Computed values

## In5Ga3Se7S in P3m1, at 1.5 GPa
HSE06+D3 results
relative change in volume ΔV/V0: -5.444 %